r2SCAN predicts that the strontium zinc tin germanide Sr2Zn4Sn3Ge (No. 115) has a N_4d(EF) of Sr in states/(eV·Sr atom) of 0.18, a N_3d(EF) of Zn in states/(eV·Zn atom) of 0.011, a N_5s(EF) of Sn in states/(eV·Sn atom) of 0.033, a N_5p(EF) of Sn in states/(eV·Sn atom) of 0.39, a N_4s(EF) of Ge in states/(eV·Ge atom) of 0.077 and a N_4p(EF) of Ge in states/(eV·Ge atom) of 0.47.

r2SCAN predicts that the titanium chromium indium carbide Ti4Cr2In3C3 (No. 15) has a N_3d(EF) of Ti in states/(eV·Ti atom) of 0.56, a N_3d(EF) of Cr in states/(eV·Cr atom) of 0.81, a N_5s(EF) of In in states/(eV·In atom) of 0.024, a N_5p(EF) of In in states/(eV·In atom) of 0.14 and a N_2p(EF) of C in states/(eV·C atom) of 0.079.

r2SCAN predicts that intermetallic TiPd6In5 (No. 65) has a N_3d(EF) of Ti in states/(eV·Ti atom) of 1.53, a N_4d(EF) of Pd in states/(eV·Pd atom) of 0.20, a N_5s(EF) of In in states/(eV·In atom) of 0.070 and a N_5p(EF) of In in states/(eV·In atom) of 0.27.

r2SCAN predicts that Mg2Rh3Ir3B4 (Pm) has a N_4d(EF) of Rh in states/(eV·Rh atom) of 0.23, a N_5d(EF) of Ir in states/(eV·Ir atom) of 0.22 and a N_2p(EF) of B in states/(eV·B atom) of 0.080.

r2SCAN gives intermetallic Sc4Mg3Rh (No. 123) a N_3d(EF) of Sc in states/(eV·Sc atom) of 1.05 and a N_4d(EF) of Rh in states/(eV·Rh atom) of 0.58.

r2SCAN predicts that the vanadium arsenide V5As (No. 65) has a N_3d(EF) of V in states/(eV·V atom) of 0.59, a N_4s(EF) of As in states/(eV·As atom) of 0.013 and a N_4p(EF) of As in states/(eV·As atom) of 0.040.

r2SCAN predicts that intermetallic UPdGa5 (No. 123) has a N_6d(EF) of U in states/(eV·U atom) of 0.36, a N_5f(EF) of U in states/(eV·U atom) of 1.23, a N_4d(EF) of Pd in states/(eV·Pd atom) of 0.18, a N_4s(EF) of Ga in states/(eV·Ga atom) of 0.034 and a N_4p(EF) of Ga in states/(eV·Ga atom) of 0.19.

r2SCAN gives Zr6Co5Ru (Cmmm) a N_4d(EF) of Zr in states/(eV·Zr atom) of 0.66, a N_3d(EF) of Co in states/(eV·Co atom) of 0.22 and a N_4d(EF) of Ru in states/(eV·Ru atom) of 0.19.

r2SCAN predicts that intermetallic TbNiZn (No. 189) has a N_5d(EF) of Tb in states/(eV·Tb atom) of 0.93, a N_3d(EF) of Ni in states/(eV·Ni atom) of 0.45 and a N_3d(EF) of Zn in states/(eV·Zn atom) of 0.010.

r2SCAN predicts that Hf4C3S (No. 166) has a N_5d(EF) of Hf in states/(eV·Hf atom) of 0.36, a N_2p(EF) of C in states/(eV·C atom) of 0.10 and a N_3p(EF) of S in states/(eV·S atom) of 0.063.

r2SCAN gives intermetallic MoMnCo6 (No. 25) a N_4d(EF) of Mo in states/(eV·Mo atom) of 0.69, a N_3d(EF) of Mn in states/(eV·Mn atom) of 0.49 and a N_3d(EF) of Co in states/(eV·Co atom) of 0.77.

r2SCAN gives intermetallic Sr3In2Sn4 (No. 12) a N_4d(EF) of Sr in states/(eV·Sr atom) of 0.25, a N_5s(EF) of In in states/(eV·In atom) of 0.020, a N_5p(EF) of In in states/(eV·In atom) of 0.18, a N_5s(EF) of Sn in states/(eV·Sn atom) of 0.016 and a N_5p(EF) of Sn in states/(eV·Sn atom) of 0.53.